Simulation summary

| compound | symmetry | method | dimensionless Fröhlich parameter α (electrons) | E_b of the large electron polaron [meV] | effective mass of the large electron polaron [m₀] | Fröhlich coupling constant for holes | hole Fröhlich polaron binding energy E_pol [meV] | hole large-polaron effective mass [m₀] |
|---|---|---|---|---|---|---|---|---|
| tetragonal ZnAlBS₄ | I4̄, no. 82 | DFT-r2SCAN | 0.82 | 38.3 | 0.588 | 1.33 | 62.3 | 1.637 |